First-principles data

Formula & Symmetry & Functional & Remark & Result \\
\hline
Li (lithium metal) & Im$\bar{3}$m & MACE-MPA-0 (machine-learned potential) & - & unit cell volume 40.34 Å³; number of atoms in the cell 2; volume per atom 20.17 Å³ \\
Sc8Ta & I4/mmm & r2SCAN & - & cell volume V (Z = 2) 429.8 Å³ \\
sodium strontium arsenide NaSrAs & F$\bar{4}$3m & SCAN & - & unit cell volume (12 atoms) 372.2 Å³ \\
CaPtAuAl2 & Fmm2 & r2SCAN & - & unit cell volume 390.5 Å³; number of formula units Z 4; volume per atom 19.53 Å³ \\
Ga2GeTe & I-42d & r2SCAN+rVV10 & - & conventional cell volume 418.4 Å³; number of atoms in the cell 16 \\
Sr2BiSbO6 & C2/m & MACE-MPA-0 (machine-learned potential) & - & volume of the unit cell 305.7 Å³; number of atoms in the cell 20 \\
ZrTiCo2P2 & P-4m2 & BLYP & - & cell volume 91.13 Å³; number of formula units Z 1; volume per atom 15.19 Å³ \\
intermetallic Ca$_{2}$Ag & I4/mcm & r2SCAN & - & conventional cell volume (Z = 4) 372.8 Å³; volume per atom 31.06 Å³ \\
Al2GaP3Ge3S3 & P31m & r2SCAN+D3(BJ) & - & conventional cell volume 262.8 Å³; number of atoms in the cell 12 \\
intermetallic Co$_{3}$NiCu$_{2}$ & P4mm & r2SCAN & - & volume of the conventional unit cell (Z = 1) 66.24 Å³ \\
CrSi2-type Al$_{2}$W & - & r2SCAN & - & volume of the conventional unit cell (Z = 3) 136.7 Å³; volume per atom 15.19 Å³ \\
Ti$_{2}$N (dititanium nitride) & P4/nmm & r2SCAN & - & volume of the unit cell 73.14 Å³; number of atoms in the cell 6; volume per atom 12.19 Å³ \\
KNO$_{2}$ (potassium nitrite) & Amm2 & vdW-DF3-opt2 & - & cell volume V 122.1 Å³; number of formula units Z 2 \\
intermetallic Ti$_{4}$Ir$_{2}$Co & R$\bar{3}$m & MACE-MPA-0 (machine-learned potential) & - & volume of the conventional unit cell (hexagonal axes, 21 atoms) 336.1 Å³ \\
intermetallic CaNiAl$_{5}$ & P4/mmm & r2SCAN & - & unit cell volume (7 atoms) 120.8 Å³ \\
Co$_{2}$HfIr$_{2}$Tl$_{2}$Zr & P$\bar{4}$m2 & MACE-MPA-0 (machine-learned potential) & - & unit cell volume (8 atoms) 134.6 Å³ \\
AgLaMoO$_{8}$W & I$\bar{4}$ & r2SCAN & - & volume of the conventional unit cell (24 atoms) 335.9 Å³ \\
calcium vanadium nickel arsenide CaVNiAs$_{2}$ & I$\bar{4}$m2 & MACE-MPA-0 (machine-learned potential) & - & unit cell volume 183.0 Å³; number of atoms in the cell 10 \\
scandium lutetium aluminum oxide ScLuAl$_{2}$O$_{6}$ & P2$_{1}$/c & r2SCAN & - & cell volume (Z = 2) 222.3 Å³ \\
MgGa2P2 & P63/mmc & PBE & - & unit-cell volume (10 atoms) 196.9 Å³ \\
yttrium scandium indium nitride Y$_{2}$Sc$_{3}$InN$_{6}$ & Cm & PBE & - & unit-cell volume 309.1 Å³; number of atoms in the cell 24; volume per atom 12.88 Å³ \\
intermetallic Fe$_{5}$Pt$_{4}$Ni & P4/mmm & r2SCAN & - & unit cell volume (10 atoms) 134.1 Å³ \\
DyPd2Sn & Fm-3m & PBE & - & unit cell volume 313.4 Å³; number of formula units Z 4; volume per atom 19.59 Å³ \\
ClF$_{6}$Na$_{3}$Sn$_{2}$ & R$\bar{3}$c & vdW-DF2 & - & volume of the conventional unit cell (hexagonal axes, 72 atoms) 1329 Å³ \\
Ti2Si2O7 & Fdd2 & r2SCAN+U & - & volume of the conventional unit cell (88 atoms) 966.2 Å³ \\
lead scandium ruthenium oxide PbSc$_{2}$RuO$_{6}$ & R3 & HISS & - & unit cell volume (hexagonal axes, 30 atoms) 376.0 Å³; volume per atom 12.53 Å³ \\
iron aluminum silicide FeAlSi$_{2}$ & Cmcm & r2SCAN & - & volume of the conventional unit cell (16 atoms) 205.0 Å³ \\
intermetallic LaNi & Cmcm & MS2 & - & unit-cell volume 176.0 Å³; number of atoms in the cell 8 \\
AgAsSe$_{2}$ & R$\bar{3}$m & r2SCAN+D3(BJ) & - & cell volume V (hexagonal axes) 251.7 Å³; number of formula units Z 3; volume per atom 20.98 Å³ \\
Br$_{6}$CdSi & R$\bar{3}$ & PBEsol & - & volume of the conventional unit cell (hexagonal axes) 633.3 Å³; number of atoms in the cell 24 \\
intermetallic MnRu$_{2}$Sn & Fm$\bar{3}$m & LDA & not the ground state & conventional cell volume (16 atoms) 227.6 Å³ \\
intermetallic Mn$_{3}$Co$_{4}$Ru$_{2}$Bi$_{3}$ & Imm2 & HSE12s & doubtful & volume of the unit cell 402.7 Å³; number of formula units Z 2 \\